1. tetragonal AgGaS2, Ag vacancy, in the growth regime where the defect forms most readily: r2SCAN with HSE06 band edges formation energy with Fermi level at valence band top (charge +1) 1.34 eV, formation energy with Fermi level at valence band top (charge 0) 1.01 eV, formation energy with Fermi level at valence band top (charge -1) 1.12 eV
2. beta-Zn2P2O7 in C2/m, Li on Zn's site, in the growth that favours it most: r2SCAN with HSE06 band edges (remark: further charges may be stable) formation energy with Fermi level at valence band top (charge 0) 1.45 eV, formation energy with Fermi level at valence band top (charge -1) 2.70 eV
3. rock salt LaP in Fm-3m, La vacancy, in the growth regime where the defect forms most readily: r2SCAN+rVV10 with HSE06 band edges (remark: further charges may be stable) formation energy with Fermi level at valence band top (charge +3) 4.02 eV, formation energy with Fermi level at valence band top (charge +2) 3.78 eV
4. monoclinic Cu3GaAl2Se6 in C2, substitutional Mg impurity at the Al site, 2b site (0, 0.75, 0.5), under growth conditions most favorable to the defect: r2SCAN with HSE06 band edges formation energy with Fermi level at valence band top (charge 0) 0.90 eV, formation energy with Fermi level at valence band top (charge -1) 0.98 eV
5. monoclinic Tl3BS3 in P2_1/m, substitutional Pb impurity at the Tl site, defect at 4f (0.28, 0.55, 0.67), synthesis conditions under which it forms most readily: r2SCAN with HSE06 band edges formation energy with Fermi level at valence band top (charge +1) -0.57 eV, formation energy with Fermi level at valence band top (charge 0) 1.18 eV
6. tetragonal ordered Mg0.25Cd0.25Zn0.5Se in I-42m, substitutional Cr impurity at the Mg site, in the growth regime where the defect forms most readily: r2SCAN+rVV10 with HSE06 band edges formation energy with Fermi level at valence band top (charge +2) -0.32 eV, formation energy with Fermi level at valence band top (charge +1) -0.24 eV, formation energy with Fermi level at valence band top (charge 0) 0.75 eV, formation energy with Fermi level at valence band top (charge -1) 3.02 eV
7. brannerite CdV2O6, substitutional N impurity at the O site, 4i site at (0.33, 0, 0.87), under the growth conditions most favorable for the defect: r2SCAN with HSE06 band edges formation energy with Fermi level at valence band top (charge 0) 3.97 eV, formation energy with Fermi level at valence band top (charge -1) 5.62 eV
8. tetragonal ordered AgGa0.5Al0.5S2 in I-4, substitutional Cr impurity at the Ga site, in the growth regime where the defect forms most readily: r2SCAN with HSE06 band edges formation energy with Fermi level at valence band top (charge +2) 0.86 eV, formation energy with Fermi level at valence band top (charge +1) 0.32 eV, formation energy with Fermi level at valence band top (charge 0) 1.22 eV, formation energy with Fermi level at valence band top (charge -1) 3.13 eV, formation energy with Fermi level at valence band top (charge -2) 6.28 eV
9. orthorhombic MgHg2Se3 in Imm2, substitutional F impurity at the Se site, 2b site (0, 0.5, 0.27), under growth conditions most favorable to the defect: r2SCAN+rVV10 with HSE06 band edges formation energy with Fermi level at valence band top (charge +1) 0.30 eV, formation energy with Fermi level at valence band top (charge 0) 1.26 eV, formation energy with Fermi level at valence band top (charge -1) 2.59 eV
10. 1T-PtS2, substitutional As impurity at the S site, in the growth regime where the defect forms most readily: r2SCAN+rVV10 with HSE06 band edges formation energy with Fermi level at valence band top (charge 0) 1.19 eV, formation energy with Fermi level at valence band top (charge -1) 1.43 eV
11. orthorhombic YBO2Se in Cmc2_1, Se-on-O antisite defect, lattice site 4a (0 0.12 0.52), growth environment most favourable for its incorporation: r2SCAN with HSE06 band edges formation energy with Fermi level at valence band top (charge +2) 0.78 eV, formation energy with Fermi level at valence band top (charge +1) 0.84 eV, formation energy with Fermi level at valence band top (charge 0) 1.55 eV, formation energy with Fermi level at valence band top (charge -1) 4.60 eV, formation energy with Fermi level at valence band top (charge -2) 8.61 eV
12. Ba3MgSb2O9 in P63/mmc, Sb vacancy, in the growth that favours it most: r2SCAN with HSE06 band edges formation energy with Fermi level at valence band top (charge -3) 11.68 eV, formation energy with Fermi level at valence band top (charge -4) 13.99 eV, formation energy with Fermi level at valence band top (charge -5) 17.09 eV
13. orthorhombic Zn3BeO4 in Pmn2_1, Be vacancy, in the growth regime where the defect forms most readily: r2SCAN with HSE06 band edges formation energy with Fermi level at valence band top (charge +3) 3.67 eV, formation energy with Fermi level at valence band top (charge +2) 3.74 eV, formation energy with Fermi level at valence band top (charge +1) 4.39 eV, formation energy with Fermi level at valence band top (charge -1) 5.72 eV, formation energy with Fermi level at valence band top (charge -2) 7.73 eV
14. zircon-type LuVO4 in I4_1/amd, substitutional Zr impurity at the Lu site, in the growth regime where the defect forms most readily: r2SCAN with HSE06 band edges (remark: further charges may be stable) formation energy with Fermi level at valence band top (charge +1) -3.22 eV, formation energy with Fermi level at valence band top (charge 0) 0.44 eV
15. orthorhombic Ga2S3 in Imm2, Ga-on-S antisite defect, defect at 4d (0, 0.33, 0.24), synthesis conditions under which it forms most readily: r2SCAN with HSE06 band edges (remark: further charges may be stable) formation energy with Fermi level at valence band top (charge +1) 1.86 eV, formation energy with Fermi level at valence band top (charge 0) 3.26 eV, formation energy with Fermi level at valence band top (charge -1) 3.93 eV, formation energy with Fermi level at valence band top (charge -2) 6.45 eV, formation energy with Fermi level at valence band top (charge -3) 9.32 eV
16. monoclinic CoAs2 in P2_1/c, substitutional Ge impurity at the As site, 4e site at (0.35, 0.63, 0.13), most favorable growth conditions for the defect: r2SCAN with HSE06 band edges formation energy with Fermi level at valence band top (charge 0) 0.58 eV, formation energy with Fermi level at valence band top (charge -1) 0.59 eV
17. ilmenite-type ZnSnO3, substitutional Al impurity at the Zn site, in the growth regime where the defect forms most readily: r2SCAN with HSE06 band edges (remark: further charges may be stable) formation energy with Fermi level at valence band top (charge +1) -2.50 eV, formation energy with Fermi level at valence band top (charge 0) 0.84 eV
18. rhombohedral AgZr2(PO4)3 in R-3c, O vacancy, 36f (0.02, 0.2, 0.2), growth conditions giving the lowest defect formation energy: r2SCAN with HSE06 band edges (remark: further charges may be stable) formation energy with Fermi level at valence band top (charge +2) -1.53 eV, formation energy with Fermi level at valence band top (charge +1) 1.65 eV, formation energy with Fermi level at valence band top (charge 0) 3.20 eV, formation energy with Fermi level at valence band top (charge -1) 7.81 eV
19. monoclinic CuCdAlTe3 in Cm, substitutional In impurity at the Cd site, in the growth regime where the defect forms most readily: r2SCAN+rVV10 with HSE06 band edges formation energy with Fermi level at valence band top (charge +1) -0.15 eV, formation energy with Fermi level at valence band top (charge -1) 2.33 eV
20. tetragonal Ba4In2Te2Se5 in P4/mbm, substitutional Mg impurity at the In site, in the growth regime where the defect forms most readily: r2SCAN+rVV10 with HSE06 band edges (remark: further charges may be stable) formation energy with Fermi level at valence band top (charge +1) 1.12 eV, formation energy with Fermi level at valence band top (charge 0) 0.87 eV, formation energy with Fermi level at valence band top (charge -1) 1.28 eV
21. rhombohedral ordered Mg0.5Cd0.5Se in R3m, Mg-on-Cd antisite defect, in the growth regime where the defect forms most readily: r2SCAN+rVV10 with HSE06 band edges formation energy with Fermi level at valence band top (charge +2) 0.97 eV, formation energy with Fermi level at valence band top (charge 0) 0.01 eV
22. K2GeSe3 in P-1, K vacancy, site 2i at 0.1 0.2 0.12, in the growth that favours it most: r2SCAN+rVV10 with HSE06 band edges (remark: further charges may be stable) formation energy with Fermi level at valence band top (charge 0) 1.21 eV, formation energy with Fermi level at valence band top (charge -1) 2.09 eV
23. KDyS2 in R-3m, K on Dy's site, in the growth that favours it most: r2SCAN+rVV10 with HSE06 band edges (remark: further charges may be stable) formation energy with Fermi level at valence band top (charge -1) 3.06 eV, formation energy with Fermi level at valence band top (charge -2) 4.01 eV
24. rhombohedral SrZr4(AsO4)6 in R-3, substitutional Li impurity at the Sr site, in the growth regime where the defect forms most readily: r2SCAN with HSE06 band edges formation energy with Fermi level at valence band top (charge +2) 0.04 eV, formation energy with Fermi level at valence band top (charge 0) 1.88 eV, formation energy with Fermi level at valence band top (charge -1) 3.41 eV
25. monoclinic Ca2Sb2S5 in P2_1/c, interstitial Sb, in the growth regime where the defect forms most readily: r2SCAN+rVV10 with HSE06 band edges (remark: further charges may be stable) formation energy with Fermi level at valence band top (charge +3) -0.39 eV, formation energy with Fermi level at valence band top (charge +2) -0.21 eV, formation energy with Fermi level at valence band top (charge +1) 0.92 eV, formation energy with Fermi level at valence band top (charge 0) 2.30 eV, formation energy with Fermi level at valence band top (charge -1) 3.99 eV
26. triclinic BiZn2VO6 in P-1, vanadium vacancy, in the growth regime where the defect forms most readily: r2SCAN with HSE06 band edges formation energy with Fermi level at valence band top (charge +2) 3.30 eV, formation energy with Fermi level at valence band top (charge +1) 3.97 eV, formation energy with Fermi level at valence band top (charge 0) 5.53 eV, formation energy with Fermi level at valence band top (charge -1) 7.49 eV, formation energy with Fermi level at valence band top (charge -2) 9.45 eV
27. monoclinic Mg5ZnO6 in C2/m, interstitial Zn, in the growth regime where the defect forms most readily: r2SCAN with HSE06 band edges (remark: further charges may be stable) formation energy with Fermi level at valence band top (charge +2) 0.22 eV, formation energy with Fermi level at valence band top (charge +1) 4.11 eV, formation energy with Fermi level at valence band top (charge 0) 8.66 eV
28. orthorhombic Ba2Ga6O11 in Pnnm, substitutional C impurity at the O site, 8h position, fractional coordinates 0.14, 0.95, 0.16, optimal growth conditions for forming this defect: r2SCAN with HSE06 band edges (remark: further charges may be stable) formation energy with Fermi level at valence band top (charge +2) -0.26 eV, formation energy with Fermi level at valence band top (charge +1) 2.08 eV, formation energy with Fermi level at valence band top (charge 0) 4.27 eV, formation energy with Fermi level at valence band top (charge -1) 7.00 eV
29. monoclinic Sc2Se2S in C2/m, interstitial Sc, in the growth regime where the defect forms most readily: r2SCAN with HSE06 band edges (remark: further charges may be stable) formation energy with Fermi level at valence band top (charge +3) -3.25 eV, formation energy with Fermi level at valence band top (charge +2) -1.85 eV
30. trigonal SrZn2Sb2 in P-3m1, Zn-on-Sb antisite defect, in the growth regime where the defect forms most readily: r2SCAN+rVV10 with HSE06 band edges formation energy with Fermi level at valence band top (charge +1) 1.93 eV, formation energy with Fermi level at valence band top (charge 0) 2.04 eV, formation energy with Fermi level at valence band top (charge -1) 2.24 eV, formation energy with Fermi level at valence band top (charge -2) 2.81 eV
31. zinc blende AlN, H interstitial defect, in the growth regime where the defect forms most readily: r2SCAN with HSE06 band edges formation energy with Fermi level at valence band top (charge +1) -0.45 eV, formation energy with Fermi level at valence band top (charge 0) 3.56 eV, formation energy with Fermi level at valence band top (charge -1) 5.80 eV
32. cubic Ag3TaS4 in P-43m, Ag vacancy, in the growth regime where the defect forms most readily: r2SCAN+rVV10 with HSE06 band edges formation energy with Fermi level at valence band top (charge 0) 1.24 eV, formation energy with Fermi level at valence band top (charge -1) 1.54 eV